1. monolayer tungsten diselenide stacked on monolayer hafnium disulfide: r²SCAN+rVV10 interlayer binding energy 15.7 meV/Å^2, vertical distance between the layers 3.46 angstrom, interface dipole -0.0663 eV
2. monolayer lanthanum oxyiodide stacked on monolayer antimony telluride: r²SCAN+rVV10 interlayer binding energy 11.5 meV/Å^2, vertical distance between the layers 3.77 angstrom, interface dipole -0.0720 eV